First-principles data

HSEsol run on Co3PtNi2 [P3m1], (11-20) slab, 6.4 Å thick layer (remark: doubtful: it includes the strain energy of another functional's geometry) finished: surface energy = 1.86 J/m2
PET-OMat-S (machine-learned potential) run on FeNi4Pt [Amm2] finished: energy of formation = -0.12 eV/atom
r²SCAN run on SrRuRh2Ga4 [R-3m] finished: absorption of a small sphere in water (400 to 700 nm) = 17 μm²/μm³, absorption of a small sphere in water (700 to 1350 nm) = 5.1 μm²/μm³
r2SCAN+rVV10 run on rubidium cadmium bromide (RbCdBr3) [Pnma] finished: mean phonon frequency (Rb) = 73 cm-1, mean phonon frequency (Cd) = 93 cm-1, mean phonon frequency (Br) = 98 cm-1
HSE06 + spin-orbit coupling run on fluorite-type uranium dinitride, conduction electrons finished: Seebeck coefficient at 600 K (doping 1e+18 per cm³) = -772 μV/K, Seebeck coefficient at 600 K (doping 1e+19 per cm³) = -574 μV/K, Seebeck coefficient at 600 K (doping 1e+20 per cm³) = -378 μV/K, Seebeck coefficient at 600 K (doping 1e+21 per cm³) = -196 μV/K
r2SCAN+U+rVV10 run on TlPbVCl6 [P312] finished: electron mass (in the ab plane) = 9.2 m_e, electron mass (along c) = 4.8 m_e
r²SCAN run on Li3Pu2ZrS6 [C2/m] finished: net moment = 0.92 μB/atom
r²SCAN run on HfTaGe [P4/nmm] finished: volume = 18.2 Å³/atom
DD-PBE0 run on Al6N5P [P31m], -1.2% biaxial strain in the (0001) plane finished: calculated smallest direct gap = 4.670 eV
HSE run on Be3SO2 [Cmc21] finished: mean distance from S to its 4 nearest neighbours = 2.072 Å
r2SCAN with HSE06 band edges run on AlTaO4 [C2/m], Ta vacancy finished: transition level above valence band (-1/-2) = 2.94 eV, transition level below conduction band (-1/-2) = 2.80 eV, transition level above valence band (-4/-5) = 3.49 eV, transition level below conduction band (-4/-5) = 2.25 eV
r²SCAN run on Ag2MgSiSe3S [Pc] finished: net moment = 0.00 μB/atom